Simulation summary

Within DFT-r2SCAN, SnGe2SiS8 (P-4) is found to have a ρ_calc of 3.054 g/cm^3, a mean distance to the closest neighbouring atom of 2.202 angstrom, a lattice parameter along the a axis of 5.680 angstrom, a c-axis lattice parameter of 9.245 angstrom and a mean distance between the sulfur site and the 2 closest atoms of 2.252 angstrom.

Within r2SCAN+rVV10, a-Ge0.39Si0.24Te0.37 (remark: a learned potential made the glass) is found to have a volumetric mass density of 4.850 g/cm^3, a Young's modulus E of 41.601 GPa, an average coordination number of 3.257, an average bond distance of 2.540 angstrom and an energy of formation ΔEf of 0.103 eV atom⁻¹.

a-Sb–Se (20 at.% Sb and 80 at.% Se) was studied in r2SCAN+rVV10 (remark: a learned potential made the glass), where its volumetric mass density equals 4.779 g/cm^3, its average coordination number equals 2.30, its average bond distance equals 2.531 angstrom and its energy of formation ΔEf equals -0.0289 eV atom⁻¹.

Within DFT-r2SCAN, KCu2PO4 (I-42m) is found to have a ρ_calc of 4.481 g/cm^3, a mean distance to the closest neighbouring atom of 1.835 angstrom, a lattice parameter along the a axis of 5.312 angstrom, a c-axis lattice parameter of 6.860 angstrom and a mean distance between the copper site and the 4 closest atoms of 2.137 angstrom.

In the lab, unstrained PtAl (P213) shows a density of 12.8 g/cm³ (X-ray). FeSi-type PtAl (+1% axial strain in the [110] direction) was studied in DFT-r2SCAN, where its ρ_calc equals 12.66 g/cm^3, its mean distance to the closest neighbouring atom equals 2.598 angstrom, its distance from platinum to the closest atom in its first coordination shell equals 2.595 angstrom, its distance from Pt to its farthest first-shell neighbor equals 2.639 angstrom and its avg. transverse strain εT equals -0.316 %.

Within r2SCAN+rVV10, Zn2InGaSb2Te2 (P1) is found to have a ρ_calc of 5.64 g/cm^3, an energy relative to competing phases of 60 meV per atom and a cohesive energy per atom of 2.76 eV atom⁻¹.

La5Ir2Sb (I4/mcm) was studied in DFT-r2SCAN, where its ρ_calc equals 8.55 g/cm^3.

As measured, LiInTe2 (I-42d) has a density of 4.87 g/cm³ (tetragonal). Within DFT-r2SCAN, chalcopyrite lithium indium telluride (I-42d) is found to have a ρ_calc of 4.69 g/cm^3, an energy relative to competing phases of -39 meV per atom and a cohesive energy per atom of 2.91 eV atom⁻¹.